TaNiRuZn [#216] by r2SCAN meta-GGA -> free-carrier plasma energy without interband screening 4.21 eV, lowest plasmon energy ħω_pl 16.18 eV, αs (opaque sample) 46 %, T_vis of a 10 nm film 19 %, mean ε2 over 800–2500 nm (interband only, no Drude term) 24
Mg2Ge [P-62m] by r2SCAN meta-GGA -> free-carrier plasma energy without interband screening 3.19 eV, minimum Drude plasma frequency over polarization directions 2.40 eV, lowest plasmon energy ħω_pl 13.97 eV, αs (opaque sample) 47 %, T_vis of a 10 nm film 12 %, energy width ΔE of the hyperbolic window 0.16 eV
SrPd2As2 [#139] by r2SCAN meta-GGA -> free-carrier plasma energy without interband screening 4.86 eV, minimum Drude plasma frequency over polarization directions 4.37 eV, lowest plasmon energy ħω_pl 3.53 eV, width of the transparency window above the plasmon 0.00 eV, quasi-static Q_LSPR (−ε1/ε2) at 633 nm 0.09, αs (opaque sample) 48 %
Pd4SbP [#36] by r2SCAN meta-GGA -> free-carrier plasma energy without interband screening 3.77 eV, minimum Drude plasma frequency over polarization directions 3.54 eV, lowest plasmon energy ħω_pl 17.28 eV, quasi-static Q_LSPR (−ε1/ε2) at 633 nm 0.20, αs (opaque sample) 40 %, T_vis of a 10 nm film 25 %
Ba2Pd4Zn3Sn [#115] by r2SCAN meta-GGA -> free-carrier plasma energy without interband screening 4.10 eV, minimum Drude plasma frequency over polarization directions 2.48 eV, lowest plasmon energy ħω_pl 10.25 eV, quasi-static Q_LSPR (−ε1/ε2) at 633 nm 0.66, αs (opaque sample) 35 %, T_vis of a 10 nm film 36 %
MgAu6Ga [#123] by r2SCAN meta-GGA -> free-carrier plasma energy without interband screening 7.22 eV, minimum Drude plasma frequency over polarization directions 7.15 eV, quasi-static Q_LSPR (−ε1/ε2) at 633 nm 0.88, αs (opaque sample) 25 %, T_vis of a 10 nm film 36 %, energy width ΔE of the hyperbolic window 0.00 eV
La5RuTe2 [#55] by r²SCAN+rVV10 -> free-carrier plasma energy without interband screening 1.98 eV, minimum Drude plasma frequency over polarization directions 1.55 eV, lowest plasmon energy ħω_pl 11.86 eV, quasi-static Q_LSPR (−ε1/ε2) at 633 nm 0.13, αs (opaque sample) 44 %, T_vis of a 10 nm film 37 %
Ba2SrMg2In2 [#166] by r2SCAN meta-GGA -> free-carrier plasma energy without interband screening 1.24 eV, minimum Drude plasma frequency over polarization directions 1.11 eV, lowest plasmon energy ħω_pl 9.70 eV, quasi-static Q_LSPR (−ε1/ε2) at 633 nm 0.32, αs (opaque sample) 43 %, T_vis of a 10 nm film 28 %
Y2InAl [#123] by r2SCAN meta-GGA -> free-carrier plasma energy without interband screening 3.54 eV, minimum Drude plasma frequency over polarization directions 3.33 eV, lowest plasmon energy ħω_pl 12.90 eV, quasi-static Q_LSPR (−ε1/ε2) at 633 nm 0.15, αs (opaque sample) 40 %, T_vis of a 10 nm film 18 %
Hf8CN4 [#166] by r2SCAN meta-GGA -> free-carrier plasma energy without interband screening 3.50 eV, minimum Drude plasma frequency over polarization directions 3.25 eV, lowest plasmon energy ħω_pl 18.79 eV, αs (opaque sample) 46 %, T_vis of a 10 nm film 25 %, energy width ΔE of the hyperbolic window 0.00 eV
La4CuGe8 [#25] by r2SCAN meta-GGA -> free-carrier plasma energy without interband screening 3.59 eV, minimum Drude plasma frequency over polarization directions 0.76 eV, lowest plasmon energy ħω_pl 13.88 eV, αs (opaque sample) 46 %, T_vis of a 10 nm film 29 %, energy width ΔE of the hyperbolic window 0.00 eV
Ir4Ga3Al [#123] by r2SCAN meta-GGA -> free-carrier plasma energy without interband screening 4.30 eV, minimum Drude plasma frequency over polarization directions 4.11 eV, lowest plasmon energy ħω_pl 20.00 eV, αs (opaque sample) 47 %, T_vis of a 10 nm film 30 %, energy width ΔE of the hyperbolic window 0.00 eV
TiTa3Ru4 [#47] by r2SCAN meta-GGA -> free-carrier plasma energy without interband screening 4.82 eV, minimum Drude plasma frequency over polarization directions 3.94 eV, lowest plasmon energy ħω_pl 15.97 eV, αs (opaque sample) 42 %, T_vis of a 10 nm film 18 %, energy width ΔE of the hyperbolic window 0.00 eV
Sr2LaPt9 [#166] by r2SCAN meta-GGA -> free-carrier plasma energy without interband screening 3.36 eV, minimum Drude plasma frequency over polarization directions 2.67 eV, lowest plasmon energy ħω_pl 21.51 eV, quasi-static Q_LSPR (−ε1/ε2) at 633 nm 0.34, αs (opaque sample) 38 %, T_vis of a 10 nm film 22 %
Mg14ZrBi [#187] by r2SCAN meta-GGA -> free-carrier plasma energy without interband screening 3.62 eV, minimum Drude plasma frequency over polarization directions 2.87 eV, lowest plasmon energy ħω_pl 11.57 eV, quasi-static Q_LSPR (−ε1/ε2) at 633 nm 0.76, αs (opaque sample) 25 %, T_vis of a 10 nm film 16 %
ZrTi3 [#59] by r2SCAN meta-GGA -> free-carrier plasma energy without interband screening 3.31 eV, lowest plasmon energy ħω_pl 9.33 eV, quasi-static Q_LSPR (−ε1/ε2) at 633 nm 0.01, αs (opaque sample) 38 %, T_vis of a 10 nm film 16 %, energy width ΔE of the hyperbolic window 0.00 eV